{"formula": "ZnGa2SiAs4", "sg": "I-42m, #121", "case": "missing Ga atom, defect formation energy minimized over growth conditions", "xc": "r2SCAN with HSE06 band edges", "remark": "further charges may be stable", "formation energy E_f of the defect with charge -3 for a Fermi level at the top of the valence band [eV]": 4.55}
{"formula": "CdPtGeO5", "sg": "C2/c", "case": "interstitial H, in equilibrium with the phases into which the crystal would decompose", "xc": "r2SCAN with HSE06 band edges", "formation energy E_f of the defect with charge +1 for a Fermi level at the top of the valence band [eV]": -0.07, "formation energy E_f of the defect with charge 0 for a Fermi level at the top of the valence band [eV]": 1.61, "formation energy E_f of the defect with charge -1 for a Fermi level at the top of the valence band [eV]": 3.29}
{"formula": "Ba2MgB6O12", "sg": "R-3, #148", "case": "O-site F, 18f site at (0.01, 0.77, 0.08), most favorable growth conditions for the defect", "xc": "r2SCAN with HSE06 band edges", "formation energy E_f of the defect with charge +1 for a Fermi level at the top of the valence band [eV]": -2.36, "formation energy E_f of the defect with charge 0 for a Fermi level at the top of the valence band [eV]": 2.87, "formation energy E_f of the defect with charge -1 for a Fermi level at the top of the valence band [eV]": 7.55}
{"formula": "ordered MgSn0.5Si0.5P2", "sg": "I-4, #82", "case": "missing Si atom, defect formation energy minimized over growth conditions", "xc": "r2SCAN with HSE06 band edges", "formation energy E_f of the defect with charge -2 for a Fermi level at the top of the valence band [eV]": 5.74, "formation energy E_f of the defect with charge -3 for a Fermi level at the top of the valence band [eV]": 8.71}
{"formula": "C3H4BN2Cl3", "sg": "P-1, #2", "case": "missing Cl atom, 2i site, fractional coordinates 0.26, 0.25, 0.94, in equilibrium with the competing phases the host would decompose into", "xc": "r2SCAN+rVV10 with HSE06 band edges", "formation energy E_f of the defect with charge +1 for a Fermi level at the top of the valence band [eV]": -0.27, "formation energy E_f of the defect with charge 0 for a Fermi level at the top of the valence band [eV]": 2.98, "formation energy E_f of the defect with charge -1 for a Fermi level at the top of the valence band [eV]": 5.45}
{"formula": "Ca2Ge7O16", "sg": "P-4b2", "case": "interstitial O, in the growth that favours it most", "xc": "r2SCAN with HSE06 band edges", "formation energy E_f of the defect with charge +2 for a Fermi level at the top of the valence band [eV]": 0.26, "formation energy E_f of the defect with charge +1 for a Fermi level at the top of the valence band [eV]": 1.19, "formation energy E_f of the defect with charge 0 for a Fermi level at the top of the valence band [eV]": 2.87, "formation energy E_f of the defect with charge -1 for a Fermi level at the top of the valence band [eV]": 6.01, "formation energy E_f of the defect with charge -2 for a Fermi level at the top of the valence band [eV]": 8.66}
{"formula": "SnO", "sg": "Pmn21", "case": "Cl on O's site, in the growth that favours it most", "xc": "r2SCAN+rVV10 with HSE06 band edges", "remark": "further charges may be stable", "formation energy E_f of the defect with charge 0 for a Fermi level at the top of the valence band [eV]": 1.75, "formation energy E_f of the defect with charge -1 for a Fermi level at the top of the valence band [eV]": 3.29}
{"formula": "LaCuS2", "sg": "P21/c, #14", "case": "Cu-site Mg, defect formation energy minimized over growth conditions", "xc": "r2SCAN with HSE06 band edges", "remark": "further charges may be stable", "formation energy E_f of the defect with charge +1 for a Fermi level at the top of the valence band [eV]": -0.07, "formation energy E_f of the defect with charge 0 for a Fermi level at the top of the valence band [eV]": 2.10}